DFT results

formula	space group	case	method	remark	result
CaRhZn4	F-43m	-	r2SCAN meta-GGA	-	average volume of calcium atoms by Bader partitioning 12.1 Å³; average volume of rhodium atoms by Bader partitioning 22.3 Å³; average volume of zinc atoms by Bader partitioning 14.7 Å³
Ge2Sb2Se5	P-3m1	-	r2SCAN with spin–orbit coupling	The undoped crystal's own electrons and holes change the coefficient by 10 μV/K or more up to 10²⁰ per cm³ at 300 K, up to 10²⁰ at 600 K and up to 10²⁰ at 900 K, and the second set's often at heavier doping and lower temperature too. Those values, of which some even have their sign reversed, hang on the overlap, and on giving electrons and holes the same relaxation time. r2SCAN can close a real gap. HSE06 gives these bands no gap	undoped Seebeck coefficient α at 600 K (scattering rate ∝ DOS) 1 μV/K; undoped Seebeck coefficient α at 900 K (scattering rate ∝ DOS) 13 μV/K
UCaAs$_2$	R$\bar{3}$m, No. 166	-	r2SCAN+rVV10	-	As 4p-band center vs. VBM (occupied states) -2.13 eV
BiScTe3	R3m	Sc on Bi's site, in the growth that favours it most	r2SCAN+rVV10 with HSE06 band edges	-	defect formation energy at mid-gap 0.21 eV